| compound | symmetry | system | method | result |
|---|---|---|---|---|
| Mg₆IrRh₂Cu₃ | C2/m, No. 12 | - | r²SCAN | lattice constant a 8.756 Å; lattice constant b 6.191 Å; lattice constant c 6.846 Å; density 6.852 g/cm³; mean distance to the nearest neighbour 2.673 Å; β of the conventional cell 106.4 ° |
| ZrCuZn₁₁ | C2/m, No. 12 | - | r²SCAN | colour CIELAB (L*) 79; colour CIELAB (a*) 4; colour CIELAB (b*) -3; colour CIELAB (C*) 5 |
| Ra₂NiCoS₄ | P4mm, No. 99 | - | r²SCAN | quadrupole coupling size (Co) 47.6 MHz; highest NQR line (Co) 9.32 MHz |
| TiNbB₄ | P6/mmm, No. 191 | - | r²SCAN | width of hyperbolic range 0.00 eV; mean interband ε2 from 800 to 2500 nm 26 |
| Ta₄GaAlC₂ | P-6m2, No. 187 | - | r²SCAN | bulk modulus 210 GPa |
| C₁₅H₁₀N₂O₂S | Cc, No. 9 | - | r2SCAN+rVV10 | field gradient Vzz (S) 17.8 ×10²¹ V/m²; field gradient's asymmetry (S) 0.93; quadrupole coupling size (S) 29.9 MHz; highest NQR line (S) 16.9 MHz |
| C₁₈H₂₆F₁₂HgN₂P₂S₂ | P-1, No. 2 | - | r2SCAN+rVV10 | energy above hull 110 meV/atom; cohesive energy 4.44 eV/atom; density 2.24 g/cm³; formation energy with spin-orbit coupling -0.728 eV/atom |
| Ga₃AlP₂As₂ | Pmm2, No. 25 | at 0.5 GPa | HSE06 | computed smallest direct gap 2.066 eV |
| Al₂SnSi₂O₈ | C2/c, No. 15 | temperature: 300 | Boltzmann equation in r2SCAN | mean width of the phonons, as a share of their frequency, in r2SCAN at 300 K 2.2 %; share of the lattice thermal conductivity that is tunnelling between modes at 300 K by the Boltzmann equation in r2SCAN 25.93 % |
| SrSbF | P2₁/m, No. 11 | - | r2SCAN+rVV10 | plasma frequency 3.25 eV; rms Fermi velocity 8.78 ×10⁵ m/s; resistivity times mean free path 48.5 ×10⁻¹⁶ Ω m²; lowest plasma frequency 0.53 eV; highest plasma frequency 4.69 eV; resistivity times mean free path along best axis 25.4 ×10⁻¹⁶ Ω m² |
| La₃As₂Se | P-3m1, No. 164 | - | r2SCAN+rVV10 | band centre from the Fermi level (filled shells, As 4p) -2.45 eV; electrons per atom (filled shells, Se 4p) 4.5; band centre from the Fermi level (filled shells, Se 4p) -4.21 eV |
| Al₂CrF₉ | P-3m1, No. 164 | - | r2SCAN+U | energy of formation -3.58 eV per atom |